First-principles data

VASP (HSE06) gives functionalized diamond (111) (θ_H = θ_NH2 = θ_OLi = 1/3) an electron affinity χ of -3.54 eV.